First-principles data

| compound | space group | method | result |
|---|---|---|---|
| LiGeTe2 | P-1, triclinic | r2SCAN+rVV10 shifted to the HSE06 gap | refractive index n (λ → ∞) 2.99; high-frequency dielectric constant ε∞ 8.94; 589 nm refractive index 3.44; Δn (long-wavelength limit) 0.336; double refraction for 589 nm light 0.661; direct optical absorption onset E_onset at 1 μm⁻¹ 1.43 eV |
| KCmW2O8 | C2/c | r2SCAN shifted to the HSE06 gap | refractive index n (λ → ∞) 2.05; high-frequency dielectric constant ε∞ 4.20; 589 nm refractive index 2.09; Δn (long-wavelength limit) 0.047; double refraction for 589 nm light 0.051; Vd 33 |
| RaTcO3 | P63/mmc, hexagonal | r2SCAN shifted to the HSE06 gap | refractive index n (λ → ∞) 2.44; high-frequency dielectric constant ε∞ 5.95; 589 nm refractive index 2.63; Δn (long-wavelength limit) 0.231; double refraction for 589 nm light 0.320; Vd 8.0 |
| FrPaTe3 | Pm-3m, cubic | r2SCAN shifted to the HSE06 gap + SOC | refractive index n (λ → ∞) 3.70; high-frequency dielectric constant ε∞ 13.7; 589 nm refractive index 2.83; direct optical absorption onset E_onset at 1 μm⁻¹ 0.53 eV; calculated absorption onset energy minus bandgap 0.05 eV; direct optical absorption onset E_onset at 10 μm⁻¹ 0.74 eV |
| LiMn2P3O10 | P21/m, monoclinic | r2SCAN+U shifted to the HSE06 gap | refractive index n (λ → ∞) 1.65; high-frequency dielectric constant ε∞ 2.72; 589 nm refractive index 1.66; Δn (long-wavelength limit) 0.020; double refraction for 589 nm light 0.021; Vd 71 |
| Rb2BiPuTe4 | P2/m, monoclinic | r2SCAN+rVV10 shifted to the HSE06 gap | refractive index n (λ → ∞) 2.70; high-frequency dielectric constant ε∞ 7.29; 589 nm refractive index 3.09; Δn (long-wavelength limit) 0.324; double refraction for 589 nm light 0.671; direct optical absorption onset E_onset at 1 μm⁻¹ 2.16 eV |
| RhPSe | P21/c | r2SCAN shifted to the HSE06 gap | refractive index n (λ → ∞) 3.99; high-frequency dielectric constant ε∞ 15.9; 589 nm refractive index 4.97; Δn (long-wavelength limit) 0.202; double refraction for 589 nm light 0.645; direct optical absorption onset E_onset at 1 μm⁻¹ 1.56 eV |
| AgMgAsO4 | I-4 | r2SCAN shifted to the HSE06 gap | refractive index n (λ → ∞) 1.67; high-frequency dielectric constant ε∞ 2.80; 589 nm refractive index 1.70; Δn (long-wavelength limit) 0.008; double refraction for 589 nm light 0.008; Vd 41 |